Calculated properties

IrSF in P42mc
functional: r2SCAN+rVV10
unit cell volume: 86.76 Å³
number of atoms in the cell: 6

LaPtO4 in #2
functional: PBEsol
unit cell volume: 84.59 Å³
number of formula units Z: 1

Ru2CoNiAl4 in #99
functional: HSE06
unit cell volume: 99.10 Å³
number of formula units Z: 1

ZrSi3C2Ge2 in #156
functional: LDA
unit cell volume (Z = 1): 133.4 Å³
volume per atom: 16.68 Å³

RhPt2Ni in P3m1
functional: PBE
unit cell volume (Z = 1): 57.41 Å³
volume per atom: 14.35 Å³

TaTi2Sn2Se10 in #12
functional: r2SCAN+D3(BJ)-ATM
unit cell volume: 729.8 Å³
number of atoms in the cell: 30

K5FeO4 in #61
functional: r2SCAN+U
unit cell volume: 1525 Å³
number of formula units Z: 8

Na2ZnGeO4 in #25
functional: PBE
unit cell volume (8 atoms): 89.04 Å³
volume per atom: 11.13 Å³